According to DFT-PBEsol, tetragonal Sr₃SiO₅ in P4/ncc has a total magnetic moment of 0.00 μB/formula unit.